Calculated properties

According to DFT-r2SCAN, cubic TiMg7H16 (Fm-3m, no. 225) has a Fermi-level DOS projected onto Ti 3d orbitals (per eV per Ti atom) of 0.23 and a Fermi-level DOS projected onto H 1s orbitals (per eV per H atom) of 0.015.
At the DFT-r2SCAN level, rhombohedral Fe4Mn2GeSi (R-3m, no. 166) shows a Fermi-level DOS projected onto Mn 3d orbitals (per eV per Mn atom) of 0.36, a Fermi-level DOS projected onto Fe 3d orbitals (per eV per Fe atom) of 0.74, a Fermi-level DOS projected onto Ge 4s orbitals (per eV per Ge atom) of 0.008, a Fermi-level DOS projected onto Ge 4p orbitals (per eV per Ge atom) of 0.12 and a Fermi-level DOS projected onto Si 3p orbitals (per eV per Si atom) of 0.11.